crystal; symmetry; functional; remark; result
WNb₂B₆; R3̄m; DFT-LDA; -; cell volume (hexagonal axes, Z = 3) 236.0 Å³
ScBiO3; R-3; PET-MAD-S 1.6 (machine-learned potential); -; "unit cell volume (hexagonal axes) 413.2 Å³; number of atoms in the cell 30"
Ag₂KP; I4/mmm; r2SCAN+rVV10; -; unit cell volume (16 atoms) 421.3 Å³
Os₄PrSi₂; Cmmm; r²SCAN; -; "cell volume 227.1 Å³; number of atoms in the cell 14; volume per atom 16.22 Å³"
Na3NbSe2Te2; Fmm2; GGA-PBEsol; -; "unit cell volume (Z = 4) 897.3 Å³; volume per atom 28.04 Å³"
Pb₂SbCl; P6̄m2; r2SCAN+rVV10; -; cell volume (4 atoms) 127.6 Å³
ordered Mg₀.₅Hg₀.₅I; R3̄m; GGA-PBEsol; -; unit-cell volume (hexagonal axes, 12 atoms) 489.0 Å³
Ca2CuAu; P21/m; r²SCAN; -; "conventional cell volume (8 atoms) 195.8 Å³; volume per atom 24.48 Å³"
LiCuVO4; Imma; r²SCAN; -; cell volume (Z = 4) 283.6 Å³
ScY₂Si₂; Immm; r²SCAN; -; unit cell volume (Z = 2) 224.7 Å³
NiCoSi₄; R3̄m; GGA-PBEsol; -; "unit cell volume (hexagonal axes) 227.6 Å³; number of formula units Z 3; volume per atom 12.65 Å³"
SnHgCs₂Se₄; I4̄; PET-OMAD-S (machine-learned potential); -; "unit cell volume (16 atoms) 562.6 Å³; volume per atom 35.16 Å³"
TaCo2Ga; Fm-3m; SCAN; -; "unit cell volume 204.6 Å³; number of formula units Z 4"
W; Ibam; EAM (force field); doubtful: it relaxed to a cell whose proportions differ from the given one's by over 8%; "unit-cell volume (12 atoms) 205.5 Å³; volume per atom 17.13 Å³"
RhSrSi₃; I4mm; PET-OMAD-S (machine-learned potential); -; conventional cell volume (10 atoms) 177.2 Å³
BiPTe₂; P3m1; PBE+D3(BJ); -; "unit cell volume 334.7 Å³; number of atoms in the cell 12"